Simulation summary

We ran r2SCAN+SOC on conduction-band electrons in HgC4N2H4Br2 in C2/m and found that its maximum S²σ/τ at 300 K is 5.1 ×10¹⁰ W/(m K² s), its maximum S²σ/τ at 600 K is 10 ×10¹⁰ W/(m K² s) and its maximum S²σ/τ at 900 K is 12 ×10¹⁰ W/(m K² s).
When C11H17N5S2 in P-1 is calculated with r2SCAN+SOC, the magnitude of the valence-band spin splitting is 0.00 meV, the valence-band spin-splitting coefficient α is 0.00 eV Å, the SOC-induced conduction-band spin splitting is 0.00 meV and the conduction band spin splitting parameter α_c is 0.00 eV Å.
When NaPb2SbBr8 in P2/m is calculated with r2SCAN+rVV10, the hole eff. mass (8° from ab-plane normal) is 0.61 m₀, the m_h* (∥ b) is 0.95 m₀ and the effective mass of holes at 8° to the a-axis is 1.1 m₀.
When Ag6ZnAl3 in P21/m is calculated with r²SCAN, the intraband plasma frequency is 6.25 eV, the rms Fermi velocity ⟨v_F²⟩^(1/2) is 9.51 ×10⁵ m/s, the ρλ is 12.7 ×10⁻¹⁶ Ω m², the lowest plasma frequency ω_p is 5.49 eV, the maximum plasma energy ħω_p is 7.12 eV and the ρλ product along the best axis is 9.79 ×10⁻¹⁶ Ω m².
When Nb3Au in Pm-3n is calculated with PBEsol+DMFT, the largest long-lived d-shell local moment in the paramagnetic state is 0.216 μ_B, the max. d-shell μ_inst is 1.757 μ_B and the quasiparticle mass enhancement 1/Z is 1.169.
We ran r2SCAN+rVV10 on Lu3Ru2Cd in P4/mmm and found that its elongation of the equilibrium crystal habit is 1, its degree of flatness of the equilibrium particle shape is 1.5, its relative area of the most exposed facet family in the Wulff construction is 32 %, its weighted surface energy γ̄ (Wulff shape) is 1.63 J m⁻², its ΔE_f (5 nm particle) is -0.228 eV/atom and its Wulff shape sphericity Ψ is 0.92.
When Ba4Bi3FeO12 in Im-3m is calculated with r2SCAN+U, the interband contribution to ε_2 at 0.5 eV is 1.7, the interband contribution to ε_2 at 0.75 eV is 4.0, the interband contribution to ε_2 at 1 eV is 2.9, the interband contribution to ε_2 at 1.25 eV is 1.8, the interband contribution to ε_2 at 1.5 eV is 1.7 and the interband contribution to ε_2 at 2 eV is 3.1.
We ran HSE06 with spin-orbit coupling on LiBiS2 in P-3m1 and found that its calculated bandgap is 1.37 eV.